compound; space group; theory; result
Pt3AgO6; Cmmm; r2SCAN; volume of the unit cell (20 atoms) 235.4 Å³
orthorhombic Ba₂Sb₂Te₅; Pbam, #55; r2SCAN; "volume of the unit cell 1320 Å³; number of atoms in the cell 36"
monoclinic O₄Os; C2/c, #15; HSE06; "volume of the unit cell 409.2 Å³; number of atoms in the cell 20"
Ba7TiN6; Pbcn; r2SCAN; volume of the unit cell (Z = 4) 1253 Å³